Computed values

When pyrite-type SiO2 is calculated with SevenNet-l3i5+D3(BJ) (machine-learned potential), the unit cell volume is 87.92 Å³, the number of atoms in the cell is 12 and the volume per atom is 7.327 Å³.
We ran TM on CdZn3O4 [Amm2] (remark: doubtful: the cell isn't fully relaxed) and found that its unit cell volume is 217.7 Å³ and its number of atoms in the cell is 16.
When Cs2Na2Cd2Te3Se [C2] is calculated with DFT-PBEsol, the unit cell volume (20 atoms) is 675.8 Å³.
When Ga2Pt3Ca [No. 191] is calculated with r2SCAN+SOC, the unit cell volume is 106.3 Å³ and the number of atoms in the cell is 6.